According to r2SCAN meta-GGA, Ag2Al2SeS3 (C2) has a cell volume V (16 atoms) of 351.5 Å³.
According to HSE06+D3, Al1 Au1 S2 (No. 72) has a cell volume V (16 atoms) of 350.6 Å³.
According to r2SCAN meta-GGA, SrPd4Ga2Al (R-3m) has a cell volume V (hexagonal axes) of 433.9 Å³ and a number of formula units Z of 3.
According to PET-MAD-S 1.6 (machine-learned potential), At3 Ga2 (No. 141) has a cell volume V of 753.9 Å³ and a number of formula units Z of 4.
According to r2SCAN meta-GGA, Ag1 C2 Cd1 Ti4 (No. 187) has a cell volume V (8 atoms) of 116.1 Å³.
According to PBE+U, V4O3F9 (C2) has a cell volume V (32 atoms) of 441.0 Å³.
At the r2SCAN meta-GGA level, N5 Sc8 (No. 166) shows a cell volume V (hexagonal axes) of 561.6 Å³ and a number of formula units Z of 3.
According to r2SCAN meta-GGA, Au1 Sb2 Sn1 (No. 122) has a cell volume V of 519.1 Å³ and a number of formula units Z of 4.
At the r2SCAN meta-GGA level, Pd6CuAg2 (Fmmm) shows a cell volume V of 542.2 Å³, a number of atoms in the cell of 36 and a volume per atom of 15.06 Å³.
According to GGA-PBEsol, Hf3 N8 Si3 (No. 5) has a cell volume V of 322.5 Å³, a number of formula units Z of 2 and a volume per atom of 11.52 Å³.
According to r2SCAN meta-GGA, As2 Co5 Ga2 (No. 166) has a cell volume V (hexagonal axes) of 394.2 Å³ and a number of formula units Z of 3.
At the r2SCAN meta-GGA level, half-Heusler TiIrSb shows a cell volume V of 231.4 Å³ and a number of atoms in the cell of 12.
According to HISS, Ag1 F2 Na1 (No. 11) (remark: doubtful) has a cell volume V of 110.8 Å³ and a number of formula units Z of 2.
At the SCAN+rVV10 level, Au1 N1 Rh1 Sr2 (No. 123) shows a cell volume V (Z = 1) of 107.9 Å³.
At the r2SCAN meta-GGA level, Al7 As8 S8 Sb1 Zn8 (No. 160) shows a cell volume V (hexagonal axes) of 2095 Å³ and a number of atoms in the cell of 96.
At the PET-MAD-S 1.6 (machine-learned potential) level, Ag1 F4 Sb1 (No. 123) shows a cell volume V of 87.55 Å³ and a number of formula units Z of 1.
According to MS2, Ni3 Ta1 (No. 221) has a cell volume V of 47.66 Å³ and a number of formula units Z of 1.
According to GGA-PBEsol, Bi1 Cd1 Sc1 (No. 129) has a cell volume V (6 atoms) of 152.3 Å³ and a volume per atom of 25.39 Å³.
According to DFT-LDA, C1 N2 Nb2 Ta1 (No. 187) has a cell volume V of 64.17 Å³ and a number of atoms in the cell of 6.
At the r2SCAN meta-GGA level, Nb1 Sn2 Ti1 (No. 25) shows a cell volume V of 897.6 Å³ and a number of atoms in the cell of 44.
At the MACE-MPA-0 (machine-learned potential) level, Ag1 Sn1 Zr1 (No. 107) shows a cell volume V (6 atoms) of 127.1 Å³.
According to rev-vdW-DF2, K1 O3 Ru1 (No. 221) has a cell volume V of 58.65 Å³ and a number of formula units Z of 1.
At the r2SCAN meta-GGA level, Cu3 Ni1 (No. 221) shows a cell volume V (Z = 1) of 44.53 Å³.
According to Stillinger-Weber (force field), Cd4 S1 Te4 Zn1 (No. 8) has a cell volume V of 615.3 Å³ and a number of atoms in the cell of 20.
According to r2SCAN meta-GGA, monazite-type strontium chromate(VI) has a cell volume V (24 atoms) of 343.7 Å³.
According to GGA-PBE, O5 P1 Sb1 (No. 15) has a cell volume V (28 atoms) of 361.5 Å³.
According to GGA-PBEsol, Al1 B1 Ga1 In1 P4 (No. 6) has a cell volume V (8 atoms) of 152.3 Å³ and a volume per atom of 19.03 Å³.
At the GGA-PBE level, Os1 Si1 Ti1 (No. 46) shows a cell volume V of 519.8 Å³ and a number of formula units Z of 12.
At the r2SCAN+rVV10 level, La3CBr5 (C2/c) shows a cell volume V (72 atoms) of 2154 Å³.
At the r2SCAN meta-GGA level, Ba4 Ga2 Pt1 (No. 164) shows a cell volume V of 591.9 Å³, a number of formula units Z of 2 and a volume per atom of 42.28 Å³.
According to r2SCAN meta-GGA, Co9 Si2 Y1 (No. 141) has a cell volume V of 586.6 Å³ and a number of formula units Z of 4.
At the GGA-PBEsol level, Ca3 Se4 Sn1 (No. 123) shows a cell volume V of 205.6 Å³ and a number of atoms in the cell of 8.